First-principles data

| Formula | Symmetry | Functional | Unit cell volume (Z = 1) [Å³] |
|---|---|---|---|
| hexagonal AuCo₄In₃ | No. 187 | MACE-MPA-0 (machine-learned potential) | 141.4 |